First-principles data

- CdPt2Sc (Fm-3m): SevenNet-l3i5 (machine-learned potential) unit cell volume 285.2 Å³, number of atoms in the cell 16
- half-Heusler InLiSn: DFT (r2SCAN) unit cell volume (12 atoms) 303.1 Å³
- Mg3Se2Te (Cc): PET-OMat-S (machine-learned potential) unit cell volume (24 atoms) 702.9 Å³
- Ca2Rh2Sn (C2/c): DFT (r2SCAN) unit cell volume (Z = 4) 443.0 Å³, volume per atom 22.15 Å³
- AgAu2CoIn (P3m1): DFT-PBEsol unit cell volume 89.69 Å³, number of atoms in the cell 5
- Co3O2F4 (P42/mnm): DFT (r2SCAN) unit cell volume 190.4 Å³, number of formula units Z 2
- HgCr2S4 (mercury chromium sulfide) (Fd-3m): DFT-PBEsol unit cell volume 1051 Å³, number of atoms in the cell 56
- N5Sc8 (R-3m): DFT (r2SCAN) unit cell volume (hexagonal axes, Z = 3) 561.6 Å³, volume per atom 14.40 Å³
- breithauptite (nickel antimonide): rSCAN unit cell volume 68.38 Å³, number of atoms in the cell 4
- Se4TeZn5 (Imm2): PET-OMAD-S+D3(BJ) (machine-learned potential) unit cell volume 453.1 Å³, number of formula units Z 2
- CsS2Tm (P63/mmc): r2SCAN+rVV10 unit cell volume 220.7 Å³, number of atoms in the cell 8, volume per atom 27.59 Å³
- gamma′-Ni3Ti: DFT (r2SCAN) unit cell volume (4 atoms) 45.56 Å³
- Ge4Zr5 (R3): DFT (r2SCAN) unit cell volume (hexagonal axes) 1648 Å³, number of atoms in the cell 81
- MnSi4 (I4/mmm): DFT-PBEsol unit cell volume (10 atoms) 143.2 Å³
- NbPt2Se6 (P-3m1): GFN1-xTB (tight binding) unit cell volume 164.6 Å³, number of formula units Z 1
- AuScTe3 (P1): r2SCAN+rVV10 unit cell volume 2261 Å³, number of formula units Z 16